## Cu0.55Ti0.45 (amorphous, melt-spun ribbon)
Lab-measured results
Sommerfeld coefficient: 4.1 mJ/(mol K²)

## La
Lab-measured results
Sommerfeld coefficient: 10 mJ/(mol K²)

## Pt (low-temperature limit)
Lab-measured results
Sommerfeld coefficient: 7 mJ/(mol K²)

## Ti
Lab-measured results
Sommerfeld coefficient: 3.5 mJ/(mol K²)

## Fe (fit below 4 K including T^3/2 magnon term)
Lab-measured results
Sommerfeld coefficient: 4.9 mJ/(mol K²)

## NbNi2Al (Heusler)
Lab-measured results
Sommerfeld coefficient: 11 mJ/(mol K²)

## Ni
Lab-measured results
Sommerfeld coefficient: 7 mJ/(mol K²)

## Au
Lab-measured results
Sommerfeld coefficient: 0.7 mJ/(mol K²)

## CaRu0.6Mn0.4O3 (fit between 3 and 10 K)
Lab-measured results
Sommerfeld coefficient: 38 mJ/(mol K²)

## Pd (Fm-3m, fcc, low temperature)
Lab-measured results
Sommerfeld coefficient: 10 mJ/(mol K²)

## Sm0.77Y0.23S (anomalous low-temperature contribution present)
Lab-measured results
Sommerfeld coefficient: 14 mJ/(mol K²)

## PrRu4As12 (Im-3, polycrystal, filled skutterudite, sample may contain impurities)
Lab-measured results
Sommerfeld coefficient: 95 mJ/(mol K²)

## UIr2Zn20
Lab-measured results
Sommerfeld coefficient: 451 mJ/(mol K²)

## Sc0.759In0.241 (P63/mmc, D0_19, total, including spin-fluctuation enhancement)
Lab-measured results
Sommerfeld coefficient: 24 mJ/(mol K²)

## Hf2Rh (as-cast)
Lab-measured results
Sommerfeld coefficient: 8.2 mJ/(mol K²)

## Cs (bcc)
Lab-measured results
Sommerfeld coefficient: 3.2 mJ/(mol K²)

## CeNi2 (Fd-3m, MgCu2 type, low-temperature linear term)
Lab-measured results
Sommerfeld coefficient: 29 mJ/(mol K²)

## LaMo6S8 (R-3, Chevrel phase)
Lab-measured results
Sommerfeld coefficient: 38 mJ/(mol K²)

## NbTe2
Lab-measured results
Sommerfeld coefficient: 3 mJ/(mol K²)

## Cd (normal state)
Lab-measured results
Sommerfeld coefficient: 0.71 mJ/(mol K²)

## ZrZn2 (amorphous, as-sputtered, sample 44)
Lab-measured results
Sommerfeld coefficient: 6 mJ/(mol K²)

## Nb3Al (solid-state reacted high-purity powder, not annealed)
Lab-measured results
Sommerfeld coefficient: 32 mJ/(mol K²)

## Ta0.08Nb0.08Hf0.28Zr0.28Ti0.28
Lab-measured results
Sommerfeld coefficient: 6.5 mJ/(mol K²)

## Au
Lab-measured results
Sommerfeld coefficient: 0.69 mJ/(mol K²)